* Hf2TiNi3 in Pmmn: DFT (r2SCAN) unit cell volume 181.8 Å³, number of atoms in the cell 12, volume per atom 15.15 Å³
* bct Sn in I4/mmm: DFT-PBE conventional cell volume 56.71 Å³, number of atoms in the cell 2